{"compound": "Zn(0001) contact to single-layer ZrSe2", "method": "r2SCAN+rVV10", "ideal work of separation (unrelaxed) [J/m²]": 0.588, "sheet-to-surface distance [Å]": 2.957, "contact work function [eV]": 4.298, "shift of the vacuum level caused by the 2D overlayer [eV]": 0.790}